Calculated properties

1. Cd2 Ge1 O6 Si1 (space group R3): DFT (PBEsol) unit-cell volume (hexagonal axes) 325.2 Å³, number of formula units Z 3, volume per atom 10.84 Å³
2. Co2 Cu1 (space group I4/mcm): PET-OMat-S (machine-learned potential) cell volume V 142.1 Å³, number of atoms in the cell 12
3. cubic perovskite PbTiO3: r2SCANh conventional cell volume (Z = 1) 60.40 Å³
4. Ca3 Ge4 Sr2 (space group P21/c): DFT (r2SCAN) conventional cell volume 500.8 Å³, number of formula units Z 2